First-principles data

| Crystal | Symmetry | Theory | Result |
|---|---|---|---|
| La6RhIr2Pt | #146 | r²SCAN | mean Bader charge (La) 1.25 e; mean Bader charge (Rh) -1.75 e; mean Bader charge (Ir) -1.98 e; mean Bader charge (Pt) -1.78 e |
| Ba2MnO4 | #62 | r2SCAN+U | mean Bader charge (Ba) 1.59 e; mean Bader charge (Mn) 1.80 e; mean Bader charge (O) -1.24 e |